Calculated properties

compound	space group	functional	remark	energy of mixing from ZrNbSn and ZrNbGe in the I4/mmm structure [meV/atom]
ordered ZrNbSn₀.₂₅Ge₀.₇₅	Amm2	PET-OMat-S (machine-learned potential)	doubtful: the cell and its end members may not have kept one structure	20.99